Calculated properties

| Compound | Space group | System | Theory | E_surf [J/m^2] |
|---|---|---|---|---|
| LaRh₃Si₂ | #191 | (112̄1)-oriented surface, terminated by half a layer of Rh over LaRh₂Si₂ | DFT-r2SCAN | 1.59 |